Calculated properties

Q: What does r2SCAN+rVV10 give for Fd-3m TiW(100) [bcc (100)] on a P6_3/mmc AuSn(10-11) substrate?
A: The work of separation is 3.35 J/m², the shortest distance across is 2.69 Å and the contact potential is -0.44 eV.

Task: estimate the r2SCAN+rVV10 result for Pt(111) on NaTaO3(120) (orthorhombic perovskite structure) (remark: this method failed a lab check: a work of adhesion's change between two substrates).
Answer: work of separation 0.880 J/m², work of adhesion (at most twice the metal's surface energy) 0.883 J/m² and contact angle 125 degrees

Q: What does r2SCAN+rVV10 give for P-31m SrSb2O6(10-11) on a R-3m MgAl2Se4(0001) substrate?
A: The work of separation is 0.30 J/m², the shortest distance across is 3.04 Å and the interface dipole is 0.46 eV.

Q: What does r2SCAN+rVV10 give for Fm-3m TiN(100) on P63/mmc Cr2AlC(0001), fit 2?
A: The work of separation is 2.86 J/m², the shortest distance across is 2.05 Å and the contact potential is -1.93 eV.

Task: estimate the r2SCAN+rVV10 result for Fd-3m Si(100) on a C2/m As2Te3(001) substrate.
Answer: work of separation 1.46 J/m², shortest distance across 2.37 Å and interface dipole 0.20 eV

Task: estimate the r2SCAN+rVV10 result for P-6m2 TaN(10-11) on an I4/mmm BaO2(001) substrate (remark: this method failed a lab check: work of separation).
Answer: work of separation 6.95 J/m²

Q: What does r2SCAN+rVV10 give for Ibam Ba2ZnAs2(010) on a P4_2/mnm FeF2(110) substrate?
A: The work of separation is 0.764 J/m², the shortest distance across is 2.60 Å and the interface dipole is -2.34 eV.

Q: What does r2SCAN+rVV10 give for Fm-3m NaCl(100) on Fm-3m K2Pt(110), fit 3?
A: The work of separation is 0.295 J/m², the shortest distance across is 2.96 Å and the interface dipole is 0.384 eV.

Task: estimate the r2SCAN+rVV10 result for Pm-3m PdCu3(110) on an Ia-3 In2O3(110) substrate (remark: this method failed a lab check: work of separation).
Answer: work of separation 2.01 J/m²

Q: What does r2SCAN+rVV10 give for I4/mmm Ba2SnO4(001) on F-43m TaRuSb(110)?
A: The work of separation is 1.63 J/m², the shortest distance across is 1.81 Å and the interface dipole is -2.98 eV.

Q: What does r2SCAN+rVV10 give for W(110) on SrHfO3(001) (orthorhombic perovskite structure) (remark: this method failed a lab check: a work of adhesion's change between two substrates)?
A: The work of separation is 1.90 J/m², the work of adhesion (at most twice the metal's surface energy) is 1.90 J/m² and the contact angle is 121 degrees.

Task: estimate the r2SCAN+rVV10 result for P-6m2 MoP(10-10) on an I4/m XeIF7(001) substrate (remark: this method failed a lab check: work of separation).
Answer: work of separation 0.12 J/m²